Computed values

Mg3CdHg2Zn2Te8 (C2) was studied in GGA-PBE, where its conventional cell volume equals 1085 Å³ and its number of atoms in the cell equals 32.
Within GGA-PBE, chlorargyrite (silver monochloride) is found to have a conventional cell volume (8 atoms) of 176.1 Å³ and a volume per atom of 22.02 Å³.
NiTi₂ (No. 225) was studied in MACE-MPA-0 (machine-learned potential), where its conventional cell volume equals 194.7 Å³ and its number of atoms in the cell equals 12.
Within GGA-PBEsol, In₃Al₄AsBi₆ (No. 160) is found to have a conventional cell volume (hexagonal axes) of 1390 Å³, a number of atoms in the cell of 42 and a volume per atom of 33.09 Å³.